r²SCAN run on RbN [P-62m] finished: total moment μ_tot = 0.33 μB per formula unit
r²SCAN run on orthorhombic SrCrO2 [Amm2] finished: total moment μ_tot = 0.00 μB per formula unit
r²SCAN run on rhombohedral Ta2NiAl3 [R-3m] finished: total moment μ_tot = 0.00 μB per formula unit
GGA-PBEsol run on trigonal Sc6Hf2N7 [P-3m1] finished: total moment μ_tot = 0.00 μB per formula unit
GGA-PBEsol run on D03 Fe3Si finished: total moment μ_tot = 4.71 μB per formula unit
r²SCAN run on monoclinic Fe2Ga2Ge [C2/m] (remark: not the ground state) finished: total moment μ_tot = 4.29 μB per formula unit
r²SCAN+rVV10 run on AgAl5Te8 [P-42m] finished: total moment μ_tot = 0.00 μB per formula unit
r²SCAN+rVV10 run on triclinic K3CuFe2O5 [P1] finished: total moment μ_tot = 0.00 μB per formula unit
LDA run on cubic Li6CuCl8 [Fm-3m] (remark: another spin order may be lower) finished: total moment μ_tot = 1.00 μB per formula unit
r²SCAN+rVV10 run on monoclinic CsBa2GeS4Cl [P2_1/c] finished: total moment μ_tot = 0.00 μB per formula unit
r²SCAN+rVV10 run on NiRhTe4 [C2/m] finished: total moment μ_tot = 0.00 μB per formula unit
RPBE run on tetragonal GdRh2Si2 [I4/mmm] (remark: in its own antiferromagnetic order) finished: total moment μ_tot = 0.00 μB per formula unit
r²SCAN+rVV10 run on rhombohedral Al2BiSb [R-3m] finished: total moment μ_tot = 0.00 μB per formula unit
optB86b-vdW run on monoclinic LiOs2O2Br4 [Cm] finished: total moment μ_tot = 0.00 μB per formula unit
r²SCAN+rVV10 run on tetragonal Ga8Sn3Te17 [P4] finished: total moment μ_tot = 0.00 μB per formula unit
r²SCANh run on Sr2P2S6 [P21/c] finished: total moment μ_tot = 0.00 μB per formula unit